CmI2Cl (C2/m); r2SCAN+rVV10; energy above hull: 57 meV/atom; cohesive energy: 3.93 eV/atom; density: 5.35 g/cm³; net moment: 0.00 μB per formula unit; formation energy with spin-orbit coupling: -1.814 eV/atom
YMnInS3 (#63); r²SCAN; largest spin moment within a sphere: 3.98 μB
Cu3AsSeS3 (#8), at 300 K; r²SCAN; lattice thermal conductivity within one 100 nm grain (a): 2.2 W/(m K); lattice thermal conductivity within one 100 nm grain (b): 2.1 W/(m K); lattice thermal conductivity within one 100 nm grain (c): 2.0 W/(m K)
Ce2NiO2Se2 (#115); r²SCAN; electrons per atom (filled shells, Ce 5d): 1.4; band centre from the Fermi level (filled shells, Ce 5d): -4.26 eV; electrons per atom (filled shells, Ce 4f): 1.1; band centre from the Fermi level (filled shells, Ce 4f): -1.12 eV; electrons per atom (filled shells, Ni 3d): 8.8; band centre from the Fermi level (filled shells, Ni 3d): -1.88 eV
BaSrSi4 (#20); r²SCAN; absorption of a small sphere in water (400 to 700 nm): 11 μm²/μm³; absorption of a small sphere in water (700 to 1350 nm): 2.0 μm²/μm³
Hf2TiPd4As4 (Pm); HSE06 + spin-orbit coupling; undoped conductivity over relaxation time (third, 300 K): 6.1 ×10¹⁸ per Ω m s; undoped conductivity over relaxation time (third, 600 K): 7.1 ×10¹⁸ per Ω m s; undoped conductivity over relaxation time (third, 900 K): 8.6 ×10¹⁸ per Ω m s
CN (#58); r²SCAN; bulk over shear modulus: 1.03; longitudinal sound speed: 15.3 km/s; transverse sound speed: 9.98 km/s; mean sound speed: 10.9 km/s; Debye temperature: 1779 K; minimum lattice thermal conductivity: 5.9 W/(m K)
Zr8ZnSn2 (#12); r²SCAN; volume: 22 Å³ per atom
monoclinic HfO2, N_{O}-H_{i} associate; r²SCAN (remark: the host may rearrange around N_O–H_i(+6); N_O–H_i(+6) may not be converged; the host may rearrange around N_O–H_i(+5); N_O–H_i(+5) may not be converged); transition level above valence band (+6/+5): -0.40 eV
NiIr5 (#38); r²SCAN; log moment slope with log volume: 3.78; hydrostatic bulk modulus: 341 GPa
InAlP2(001) with a Ga overlayer; r2SCAN with HSE06 band edges (remark: this method failed a lab check: a barrier's change between two contacts on one III–V crystal; this method failed a lab check: a barrier's change between two nitrides or other such compounds on Si or Ge); electron barrier: 1.09 eV; hole barrier: 1.14 eV
ZrNi4Zn3 (#51); r²SCAN; width of hyperbolic range: 0.00 eV; mean interband ε2 from 800 to 2500 nm: 47
Ti3Pd2Zn2 (#166); r²SCAN; density: 7.69 g/cm³
KIF2 (#194); HSE06; volume: 27 Å³ per atom
In6Se7 (#11), n-type carriers; r2SCAN + spin-orbit coupling (remark: The undoped crystal's own electrons and holes change the coefficient by 10 μV/K or more up to 10¹⁸ per cm³ at 300 K, up to 10¹⁹ at 600 K and up to 10²⁰ at 900 K, and the second set's often at heavier doping and lower temperature too. Those values hang on the gap, and on giving electrons and holes the same relaxation time. r2SCAN usually makes a gap too narrow. HSE06 gives these bands a gap of 0.30 eV); Seebeck coefficient at 900 K (doping 1e+18 per cm³): -70 μV/K; Seebeck coefficient at 900 K (doping 1e+19 per cm³): -102 μV/K; Seebeck coefficient at 900 K (doping 1e+20 per cm³): -176 μV/K; Seebeck coefficient at 900 K (doping 1e+21 per cm³): -66 μV/K
SrZnO2 (#152); r²SCAN; static dielectric constant: 14
Cs2Ac2NpSe6 (#12); r2SCAN+rVV10; mean Bader charge (Cs): 0.80 e; mean Bader charge (Ac): 2.00 e; mean Bader charge (Np): 1.94 e; mean Bader charge (Se): -1.26 e
Sr2Sc2(B2O5)(BO3)2 (#2), V_{B} defect, site 2i at 0.15 0.84 0.9, in the growth that favours it most; r2SCAN with HSE06 band edges; formation energy with Fermi level in mid gap: 1.71 eV
a-AlLaOxNy (Al:La = 58:42, O:N = 53:47); r2SCAN+rVV10 (remark: a learned potential made the glass; this method failed its lab check; its conductivities tend to be low); Allen-Feldman thermal conductivity (100 K): 0.355 W/(m K); Allen-Feldman thermal conductivity (150 K): 0.516 W/(m K); Allen-Feldman thermal conductivity (200 K): 0.635 W/(m K); Allen-Feldman thermal conductivity (250 K): 0.721 W/(m K); Allen-Feldman thermal conductivity (400 K): 0.859 W/(m K); Allen-Feldman thermal conductivity (500 K): 0.902 W/(m K)
bct Si (#139), +1.5% uniaxial strain along [001]; SCAN0 (remark: doubtful); computed band gap: 1.5 eV; vs expt.: unstrained Si (adamantine, Fd-3m): band gap 1.12 eV (300 K)
amorphous Zr67La25Ta8 oxide; r2SCAN+rVV10 (remark: a learned potential made the glass; this method failed its lab check; its conductivities tend to be low); Allen-Feldman thermal conductivity (100 K): 0.444 W/(m K); Allen-Feldman thermal conductivity (150 K): 0.622 W/(m K); Allen-Feldman thermal conductivity (200 K): 0.748 W/(m K); Allen-Feldman thermal conductivity (250 K): 0.835 W/(m K); Allen-Feldman thermal conductivity (400 K): 0.967 W/(m K); Allen-Feldman thermal conductivity (500 K): 1.01 W/(m K)
MoP(10-11) [P-6m2] on top of B(10-11) [R-3m]; r2SCAN+rVV10; shortest distance across: 2.08 Å
Ac2MnIrO8 (P-1); r2SCAN+U; electron mass (at 8° from b): 1.4 m_e; electron mass (at 11° from [10−1]): 4.0 m_e; electron mass (at 17° from [101]): 28 m_e
ScMn2Ga5(101) surface (#139), terminated by a half-occupied layer of Ga, with Ga and Mn beneath; r²SCAN; moment within spheres of topmost atoms (Mn): 3.83 μB